Within PBEsol, TiPt<sub>2</sub>Ga (P6<sub>3</sub>/mmc) is found to have a density of states within about 0.2 eV of the Fermi level of 0.526 states/eV per atom, a shear modulus (Hill average) of 59.61 GPa, a Young's modulus (Hill average) of 162.9 GPa, an elastic constant C11 of 315.9 GPa, an elastic constant C12 of 164.7 GPa and an elastic constant C13 of 132.2 GPa.
W<sub>3</sub>MoMn<sub>8</sub> (P3m1) was studied in WC, where its density of states within about 0.4 eV of the Fermi level equals 1.275 states/eV per atom.
Within r²SCAN+rVV10 with HSE06 band edges, Te vacancy in In2Te3 (I41md) (site 8b at 0 0.24 0.23) is found to have a zero phonon line (hole capture at charge -1) of 1.24 eV, a relaxation energy (hole capture at charge -1) of 0.56 eV, a mean phonon energy (hole capture at charge -1) of 9 meV, a lower bound on the Huang Rhys factor (hole capture at charge -1) of 63.2, a classical barrier to nonradiative capture (hole capture at charge -1) of 0.20 eV and an emission peak if radiative (hole capture at charge -1) of 0.68 eV.
Within r2SCAN, Mg<sub>5</sub>Pt<sub>4</sub>Cu (P4/mmm) is found to have a resistivity times mean free path along worst axis of 14.4 ×10⁻¹⁶ Ω m².